Calculated properties

Within r2SCAN+rVV10, CdHg2S3 (space group Cc, No. 9) is found to have a vibrational entropy (50 K) of 66.6 J/(mol K), a vibrational entropy (100 K) of 120.6 J/(mol K), a vibrational entropy (200 K) of 200.4 J/(mol K), a vibrational entropy (298 K) of 254.4 J/(mol K), a vibrational entropy (600 K) of 355.2 J/(mol K) and a vibrational entropy (1000 K) of 430.8 J/(mol K).
IrCo5Ti6 (space group Immm, No. 71) (under uniaxial strain of -1% in the [010] direction) was studied in PBEsol+DMFT, where its electronic heat capacity coefficient γ equals 54.67 mJ/(mol K²).
V2CuSe6 (space group C2/m, No. 12) was studied in PBEsol+DMFT, where its electronic heat capacity coefficient γ equals 13.851 mJ/(mol K²).
TiMgSc2N (space group P4/mmm, No. 123) was studied in DFT (r2SCAN), where its energy above hull equals 62 meV/atom, its cohesive energy equals 4.68 eV/atom, its states at Fermi level equals 0.58 per eV per atom, its unenhanced Sommerfeld coefficient equals 6.80 mJ/(mol K²) and its density equals 3.44 g/cm³.
Within DFT (r2SCAN), Rh8ScCa3 (space group R3m, No. 160) is found to have an energy above hull of 22 meV/atom, a cohesive energy of 4.99 eV/atom, a states at Fermi level of 0.92 per eV per atom, an unenhanced Sommerfeld coefficient of 26.0 mJ/(mol K²) and a density of 7.95 g/cm³.
Within DFT (r2SCAN), Cu4Pd3Hf2 (space group C2/m, No. 12) is found to have an energy above hull of 88 meV/atom, a cohesive energy of 4.93 eV/atom, a states at Fermi level of 0.29 per eV per atom, an unenhanced Sommerfeld coefficient of 6.21 mJ/(mol K²), a density of 11.73 g/cm³ and a formation energy with spin-orbit coupling of -0.418 eV/atom.
Ga4CuRh3 (space group P4/mmm, No. 123) was studied in PBEsol+DMFT, where its electronic heat capacity coefficient γ equals 6.328 mJ/(mol K²).
Within DFT (r2SCAN), InRu3Nb2 (space group P4/mmm, No. 123) is found to have an energy above hull of 45 meV/atom, a cohesive energy of 5.99 eV/atom, a states at Fermi level of 0.64 per eV per atom, an unenhanced Sommerfeld coefficient of 9.00 mJ/(mol K²) and a density of 10.42 g/cm³.
InAg2Pr (space group Fm-3m, No. 225) was studied in DFT (r2SCAN), where its energy above hull equals 0.0 meV/atom, its states at Fermi level equals 0.32 per eV per atom, its unenhanced Sommerfeld coefficient equals 3.04 mJ/(mol K²) and its density equals 8.66 g/cm³. Experimentally, InAg2Pr (Fm-3m) has a Sommerfeld coefficient of 6480 mJ/(mol K²) (Heusler, approximate, apparent heavy-fermion value, earlier lower-quality samples).
Within DFT (r2SCAN), AlZn6CuSr2 (space group R-3m, No. 166) is found to have an energy above hull of 78 meV/atom, a cohesive energy of 2.19 eV/atom, a states at Fermi level of 0.47 per eV per atom, an unenhanced Sommerfeld coefficient of 11.0 mJ/(mol K²) and a density of 5.32 g/cm³.
Cu2O (space group C2/m) was studied in a learned potential, quasi-harmonic to first order, at constant pressure, without any electrons' part, on a structure that the potential relaxed and DFT didn't, where its heat capacity at constant pressure at 300 K by a learned potential equals 62.4 J/(mol K). Measurements on Cu2O (cuprite, Pn-3m) find a heat capacity of 63.64 J/(mol K) (298 K).
PtPd4Ti2 (space group C2/m, No. 12) was studied in DFT (r2SCAN), where its energy above hull equals 54 meV/atom, its cohesive energy equals 5.18 eV/atom, its states at Fermi level equals 0.43 per eV per atom, its unenhanced Sommerfeld coefficient equals 7.07 mJ/(mol K²), its density equals 11.34 g/cm³ and its formation energy with spin-orbit coupling equals -0.681 eV/atom.
SnTi3O (space group Cmcm, No. 63) was studied in DFT (r2SCAN), where its energy above hull equals 59 meV/atom, its cohesive energy equals 5.34 eV/atom, its states at Fermi level equals 0.69 per eV per atom, its unenhanced Sommerfeld coefficient equals 8.15 mJ/(mol K²), its density equals 6.24 g/cm³ and its formation energy with spin-orbit coupling equals -1.308 eV/atom.
Al3IrNb2 (space group P63/mmc, No. 194) was studied in PBEsol+DMFT, where its electronic heat capacity coefficient γ equals 8.316 mJ/(mol K²).
A slab cut parallel to the (001) plane of Co7Ti2 (around 12 Å in thickness) was studied in PBEsol+DMFT, where its electronic heat capacity coefficient γ equals 88.200 mJ/(mol K²).
NiCo2Fe2 (space group R3m, No. 160) was studied in PBEsol+DMFT, where its electronic heat capacity coefficient γ equals 82.15 mJ/(mol K²).
Ba2AgIrO6 (space group Fm-3m) was studied in DFT (r2SCAN), where its energy above hull equals 40 meV/atom, its cohesive energy equals 4.77 eV/atom, its states at Fermi level equals 0.56 per eV per atom, its unenhanced Sommerfeld coefficient equals 13.2 mJ/(mol K²), its density equals 7.73 g/cm³ and its formation energy with spin-orbit coupling equals -1.666 eV/atom.
Zn3Co2Y (space group Imma, No. 74) was studied in DFT (r2SCAN), where its energy above hull equals 83 meV/atom, its cohesive energy equals 3.19 eV/atom, its states at Fermi level equals 0.44 per eV per atom, its unenhanced Sommerfeld coefficient equals 6.18 mJ/(mol K²) and its density equals 7.25 g/cm³.
Ga12Pt7Y2 (space group P-6, No. 174) was studied in DFT (r2SCAN), where its energy above hull equals 33 meV/atom, its cohesive energy equals 4.69 eV/atom, its states at Fermi level equals 0.20 per eV per atom, its unenhanced Sommerfeld coefficient equals 9.7 mJ/(mol K²), its density equals 11.14 g/cm³ and its formation energy with spin-orbit coupling equals -0.760 eV/atom.
Within r2SCAN+rVV10, Sr5Si2P6 (space group Pbam, No. 55) is found to have a vibrational entropy (50 K) of 35 J/(mol K), a vibrational entropy (100 K) of 122 J/(mol K), a vibrational entropy (200 K) of 278 J/(mol K), a vibrational entropy (298 K) of 391 J/(mol K), a vibrational entropy (600 K) of 606 J/(mol K) and a vibrational entropy (1000 K) of 770 J/(mol K).
AgRh5Ca2B2 (space group P4/mbm, No. 127) was studied in DFT (r2SCAN), where its energy above hull equals 75 meV/atom, its cohesive energy equals 5.13 eV/atom, its states at Fermi level equals 0.40 per eV per atom, its unenhanced Sommerfeld coefficient equals 9.5 mJ/(mol K²) and its density equals 8.33 g/cm³.
Within PET-MAD, harmonic, at constant volume, on a structure that the potential relaxed and DFT didn't, ordered Ba0.5Sr0.5HfN2 (space group P21/m, No. 11) is found to have a harmonic heat capacity at 298 K by a learned potential of 82.4 J/(mol K).
Pt2La5Ge5 (space group C2/m, No. 12) was studied in DFT (r2SCAN), where its energy above hull equals 83 meV/atom, its cohesive energy equals 5.20 eV/atom, its states at Fermi level equals 0.42 per eV per atom, its unenhanced Sommerfeld coefficient equals 11.9 mJ/(mol K²), its density equals 7.88 g/cm³ and its formation energy with spin-orbit coupling equals -0.994 eV/atom.
silver tantalate (AgTaO3) (space group R-3c, No. 167) was studied in DFT-PBEsol, where its mean linear thermal expansion coefficient at 300 K equals 8.294 10⁻⁶/K, its mean Grüneisen parameter at 300 K equals 1.728, its heat capacity at constant pressure at 300 K equals 104.50 J/(mol K) and its entropy at 298.15 K equals 137.55 J/(mol K).